- CuAl2-type dimanganese boride: r²SCAN unscreened plasma energy of free electrons 2.13 eV, lowest plasmon 23.32 eV, sunlight absorbed by an opaque piece 43 %, daylight through a 10 nm film 16 %, mean interband ε2 from 800 to 2500 nm 40
- rhombohedral copper antimony diselenide [R3m]: r2SCAN+rVV10 unscreened plasma energy of free electrons 2.20 eV, least unscreened plasma energy over polarisations 1.60 eV, lowest plasmon 17.87 eV, sunlight absorbed by an opaque piece 53 %, daylight through a 10 nm film 28 %, width of hyperbolic range 0.07 eV
- Ca3Pd9B2Bi [P-3m1]: r²SCAN unscreened plasma energy of free electrons 2.08 eV, least unscreened plasma energy over polarisations 2.01 eV, plasmonic quality −ε1/ε2 at 633 nm 0.29, sunlight absorbed by an opaque piece 42 %, daylight through a 10 nm film 31 %, width of hyperbolic range 0.00 eV
- tetragonal LaPdZn$_{6}$ intermetallic [P4/mmm]: r²SCAN unscreened plasma energy of free electrons 4.89 eV, least unscreened plasma energy over polarisations 4.40 eV, lowest plasmon 11.83 eV, plasmonic quality −ε1/ε2 at 633 nm 0.88, sunlight absorbed by an opaque piece 27 %, daylight through a 10 nm film 26 %